Calculated properties

RbBa2OsO5 (Immm)
functional: HSE06
calculated least direct gap: 2.59 eV

AcOsH5 (Cmcm)
functional: HSE06
calculated least direct gap: 2.64 eV
calculated band gap with spin-orbit coupling: 2.43 eV
calculated least direct gap with spin-orbit coupling: 2.53 eV

βII-lithium cobalt silicate
functional: r²SCAN+U
calculated least direct gap: 3.87 eV

Sr2MgP2 (Ibam)
functional: HSE06
calculated least direct gap: 1.97 eV
calculated band gap with spin-orbit coupling: 1.97 eV

Nb2Ir2GeSi (Pm)
functional: HSE06
calculated least direct gap: 1.59 eV
calculated band gap with spin-orbit coupling: 1.17 eV
calculated least direct gap with spin-orbit coupling: 1.55 eV

tetragonal BaC2 (I4/mmm)
functional: HSE06
calculated least direct gap: 3.47 eV

MgMnV(PO4)2F2 (P1)
functional: HSE06
calculated least direct gap: 2.18 eV

RhSbO4 (Cmmm)
functional: HSE06
calculated least direct gap: 1.03 eV
calculated band gap with spin-orbit coupling: 1.11 eV
calculated least direct gap with spin-orbit coupling: 1.11 eV

CdIn6As4Se4 (F-43m)
functional: HSE06
calculated least direct gap: 0.67 eV

Sr2ScSbO6 (I4/m)
functional: HSE06
calculated least direct gap: 5.65 eV
calculated band gap with spin-orbit coupling: 5.65 eV
calculated least direct gap with spin-orbit coupling: 5.65 eV

Li2MgSiS4 (Pnma)
functional: HSE06
calculated least direct gap: 4.68 eV
density: 2.03 g/cm³
energy above competing phases: 26 meV/atom

Fr2NaTbI6 (Fm-3m)
functional: HSE06
remark: 4f levels left out
calculated least direct gap: 4.19 eV
calculated band gap with spin-orbit coupling: 3.94 eV
calculated least direct gap with spin-orbit coupling: 3.94 eV

BaEuI4 (C2/c)
functional: HSE06
calculated least direct gap: 3.74 eV
calculated band gap with spin-orbit coupling: 3.42 eV

Co2Sn3Se3 (R-3)
functional: HSE06
calculated least direct gap: 1.13 eV
calculated band gap with spin-orbit coupling: 0.93 eV
calculated least direct gap with spin-orbit coupling: 1.13 eV

Na2VSiO4(CO3) (P21/m)
functional: HSE06
calculated least direct gap: 3.03 eV

mercuric sulfate (HgSO4) (Pmn21)
functional: HSE06
calculated least direct gap: 3.70 eV